Computed values

monoclinic SrTaF₇ [P2₁/m] by r²SCAN -> unit cell volume 235.7 Å³, number of formula units Z 2
tetragonal Ti₈PdCu₃ [P4/mmm] by r²SCAN -> unit-cell volume (12 atoms) 184.8 Å³
tetragonal LuAg₁₆Ga₇B₈Se₃₂ [I4̄] by HSE06 -> cell volume 2862 Å³, number of atoms in the cell 128
hexagonal AlB₂N₃ [P6̄m2] by PBE+D3(BJ) -> unit-cell volume (Z = 2) 128.2 Å³
tetragonal SrCaTi₂O₆ [I4̄2m] by CHGNet 0.3.0 (machine-learned potential) -> unit-cell volume (20 atoms) 237.5 Å³
monoclinic AlI₂Br [C2/m] by r2SCAN+D3(BJ) -> unit cell volume (Z = 4) 666.6 Å³, volume per atom 41.66 Å³
rhombohedral CsSnSb [R3m] by PBEsol -> conventional cell volume (hexagonal axes, Z = 3) 362.8 Å³, volume per atom 40.31 Å³
AlTiS3 [C2/m] by r2SCAN+rVV10 -> unit cell volume 2896 Å³, number of atoms in the cell 160
rhombohedral Bi₂PbSnO₆ [R3] by PBEsol -> unit cell volume (hexagonal axes) 469.7 Å³, number of atoms in the cell 30
In [I4/mmm] by LDA -> unit cell volume (2 atoms) 49.35 Å³, volume per atom 24.68 Å³
CsHgBr2F [P21/m] by r2SCAN+rVV10 -> unit cell volume 298.4 Å³, number of atoms in the cell 10
orthorhombic CrBrI₂ [Ama2] by rVV10 (remark: not the ground state) -> unit cell volume (Z = 4) 527.6 Å³
PbSi5C4Ge2 [P3m1] by HSEsol -> unit cell volume 172.5 Å³, number of atoms in the cell 12
orthorhombic CoAgSn₈ [C222] by PBE -> volume of the unit cell 503.5 Å³, number of formula units Z 2
monoclinic Mg₅S₃Se₂ [Cm] by SevenNet-0 (machine-learned potential) -> unit cell volume 492.0 Å³, number of formula units Z 2, volume per atom 24.60 Å³
1T-lithium titanium disulfide [P3̄m1] by r²SCAN -> unit cell volume 64.56 Å³, number of atoms in the cell 4
Y2ZrO4S [R-3m] by r²SCAN -> volume of the conventional unit cell (hexagonal axes) 343.2 Å³, number of formula units Z 3, volume per atom 14.30 Å³
rhombohedral silicon monotelluride [R3m] by optB88-vdW -> cell volume (hexagonal axes) 158.1 Å³, number of formula units Z 3, volume per atom 26.35 Å³
fcc aluminum by RPBE+D3 -> volume of the unit cell (4 atoms) 64.33 Å³
Cd3Hg2S5 [Imm2] by Stillinger-Weber (force field) -> volume of the unit cell 499.1 Å³, number of atoms in the cell 20, volume per atom 24.95 Å³
monoclinic Ca₂YN₂ [C2/m] by PBEsol -> volume of the unit cell (10 atoms) 194.0 Å³, volume per atom 19.40 Å³
monoclinic MgZn₅O₆ [Cm] by vdW-DF-cx -> cell volume V 288.2 Å³, number of formula units Z 2
tetragonal Hf₂TaFe [P4/mmm] by r²SCAN -> unit cell volume 71.32 Å³, number of atoms in the cell 4
monoclinic Hf₃SiO₈ [C2] by r²SCAN -> cell volume V (24 atoms) 253.7 Å³